| crystal | space group | system | theory | result |
|---|---|---|---|---|
| C15 W<sub>2</sub>Zr | - | +1% biaxial strain in the (110) plane, other dimensions held | rev-vdW-DF2 | mean density of states in a window of roughly ±0.2 eV centred on E<sub>F</sub> 0.471 states/eV per atom |
| lanthanum mononitride | R3m | - | an optimally tuned hybrid with spin-orbit coupling | calculated electronic band gap 1.33 eV |
| Li2CaTiO4 | I-42m | wavelength: 1064 | crystal optics for second-harmonic generation (r²SCAN's bands, shifted to HSE06's gap) | birefringence at 1064 nm 0.006 |
| BiMnBaSb | Imm2 | - | DFT-r2SCAN | mass per unit volume 6.74 g/cm^3; E<sub>hull</sub> (compound itself excluded from the hull) -16 meV atom⁻¹; atomisation energy per atom 3.31 eV per atom; total density of states (TDOS) at E<sub>F</sub> 0.04 per eV per atom |